Simulation summary

Task: estimate the r2SCAN result for NbAsSe2 [R-3m, No. 166].
Answer: cell volume (hexagonal axes, Z = 6) 580.6 Å³

Task: estimate the PBEsol result for CdHgZn5S7 [R3m, No. 160].
Answer: cell volume (hexagonal axes) 871.7 Å³ and number of formula units Z 3

Q: What does r2SCAN+rVV10 give for KAlTeSe [C2/c, No. 15]?
A: The cell volume is 2019 Å³ and the number of atoms in the cell is 64.

Q: What does PBEsol give for SnGe3S2TeSe [Cm, No. 8]?
A: The cell volume is 726.7 Å³, the number of formula units Z is 4 and the volume per atom is 22.71 Å³.

Task: estimate the LDA result for Cr3Si-type Ta3Pt.
Answer: cell volume (Z = 2) 132.3 Å³

Task: estimate the PBEsol result for Ta3W4Mo [P4/mmm].
Answer: cell volume 130.1 Å³ and number of atoms in the cell 8

Q: What does r2SCAN give for PrPdIn [P-62m]?
A: The cell volume is 212.3 Å³ and the number of formula units Z is 3.

Q: What does r2SCAN give for Rb2OsF8 [Imm2, No. 44]?
A: The cell volume is 370.5 Å³, the number of atoms in the cell is 22 and the volume per atom is 16.84 Å³.

Q: What does PET-MAD-S 1.6 (machine-learned potential) give for TeSe3 [R-3c, No. 167]?
A: The cell volume (hexagonal axes) is 599.8 Å³, the number of formula units Z is 6 and the volume per atom is 24.99 Å³.

Task: estimate the PBEsol result for Mn4S2TeSe [P-6m2, No. 187] (remark: not the ground state; doubtful).
Answer: cell volume 136.5 Å³, number of formula units Z 1 and volume per atom 17.07 Å³

Q: What does PBEsol give for TiNiGe [P-6m2, No. 187]?
A: The cell volume (3 atoms) is 40.36 Å³.

Q: What does r2SCAN+D3(BJ) give for C18H12AuS12 [P-1, No. 2]?
A: The cell volume (43 atoms) is 546.7 Å³.

Q: What does r2SCAN give for Rh2ZrAl [Fm-3m, No. 225]?
A: The cell volume is 249.6 Å³ and the number of formula units Z is 4.

Q: What does r2SCAN+D4 give for C10H4Sb2S2 [P21/c, No. 14]?
A: The cell volume is 541.3 Å³ and the number of formula units Z is 2.

Task: estimate the MACE-MPA-0 (machine-learned potential) result for NaCl-type ScSe.
Answer: cell volume (Z = 4) 162.7 Å³

Q: What does r2SCAN give for GaAl3P3As [Pm, No. 6]?
A: The cell volume is 168.0 Å³, the number of formula units Z is 1 and the volume per atom is 21.01 Å³.